First-principles data

triclinic ZnSn2SiO5 (P1, triclinic) was studied in r²SCAN+rVV10, where its magnetic moment per formula unit equals 0.00 μB.